crystal	space group	case	theory	result
tetragonal YCu2Au4	No. 139	-	r2SCAN	E_hull 52 meV atom⁻¹; cohesive energy of the solid 4.06 eV/atom; DOS at the Fermi level 0.46 per eV per atom; γ_band 7.56 mJ/(mol K²); ρ_calc 13.55 g/cc; spin-orbit-corrected formation energy per atom -0.419 eV/atom
monoclinic Sr5Zn2Bi5	No. 12	-	r2SCAN+rVV10	E_hull 90 meV atom⁻¹; cohesive energy of the solid 2.95 eV/atom; DOS at the Fermi level 0.28 per eV per atom; γ_band 7.8 mJ/(mol K²); ρ_calc 6.81 g/cc; spin-orbit-corrected formation energy per atom -0.780 eV/atom
orthorhombic ytterbium(II) bromide (YbBr2)	No. 60	-	r2SCAN+rVV10	vibrational contribution to the entropy at 50 K 33.0 J/(mol K); vibrational contribution to the entropy at 100 K 70.5 J/(mol K); vibrational contribution to the entropy at 200 K 117.9 J/(mol K); vibrational contribution to the entropy at 298 K 146.7 J/(mol K); vibrational contribution to the entropy at 600 K 198.6 J/(mol K); vibrational contribution to the entropy at 1000 K 236.7 J/(mol K)
monoclinic Nd4N2Se3	No. 15	-	r2SCAN	vibrational contribution to the entropy at 50 K 38.7 J/(mol K); vibrational contribution to the entropy at 100 K 114.3 J/(mol K); vibrational contribution to the entropy at 200 K 226.8 J/(mol K); vibrational contribution to the entropy at 298 K 304.2 J/(mol K); vibrational contribution to the entropy at 600 K 452.7 J/(mol K); vibrational contribution to the entropy at 1000 K 565.2 J/(mol K)
orthorhombic Nb2Rh3Pt	No. 65	-	r2SCAN	E_hull 50 meV atom⁻¹; cohesive energy of the solid 6.38 eV/atom; DOS at the Fermi level 0.77 per eV per atom; γ_band 10.80 mJ/(mol K²); ρ_calc 12.6 g/cc; spin-orbit-corrected formation energy per atom -0.572 eV/atom
triclinic PtInF6	No. 2	-	r2SCAN	vibrational contribution to the entropy at 50 K 23.2 J/(mol K); vibrational contribution to the entropy at 100 K 68.0 J/(mol K); vibrational contribution to the entropy at 200 K 149.6 J/(mol K); vibrational contribution to the entropy at 298 K 212.8 J/(mol K); vibrational contribution to the entropy at 600 K 339.2 J/(mol K); vibrational contribution to the entropy at 1000 K 438.4 J/(mol K)
tetragonal TiPd6Al	No. 123	-	r2SCAN	E_hull 0.0 meV atom⁻¹; cohesive energy of the solid 4.77 eV/atom; DOS at the Fermi level 0.40 per eV per atom; γ_band 7.60 mJ/(mol K²); ρ_calc 10.12 g/cc
orthorhombic Ti2Ta2CoAl7	No. 44	-1% biaxial strain in the (001) plane	PBEsol+DMFT	electronic specific heat coefficient 19.88 mJ/(mol K²)
SrHf2F11	Ibam	-	r2SCAN	E_hull 94 meV atom⁻¹; cohesive energy of the solid 5.48 eV/atom; DOS at the Fermi level 0.77 per eV per atom; γ_band 25.3 mJ/(mol K²); ρ_calc 4.81 g/cc; spin-orbit-corrected formation energy per atom -3.753 eV/atom
monoclinic Mg3Zn4Ga2	No. 12	-	r2SCAN	E_hull 52 meV atom⁻¹; cohesive energy of the solid 1.96 eV/atom; DOS at the Fermi level 0.28 per eV per atom; γ_band 5.85 mJ/(mol K²); ρ_calc 5.10 g/cc
tetragonal Ag2AuIn	No. 139	-	r2SCAN	E_hull 27 meV atom⁻¹; cohesive energy of the solid 3.01 eV/atom; DOS at the Fermi level 0.27 per eV per atom; γ_band 2.56 mJ/(mol K²); ρ_calc 11.93 g/cc; spin-orbit-corrected formation energy per atom -0.122 eV/atom
Rh9Ir2Cu	P4/mmm	-	r2SCAN	E_hull 27 meV atom⁻¹; cohesive energy of the solid 5.58 eV/atom; DOS at the Fermi level 1.13 per eV per atom; γ_band 31.9 mJ/(mol K²); ρ_calc 13.92 g/cc; spin-orbit-corrected formation energy per atom 0.007 eV/atom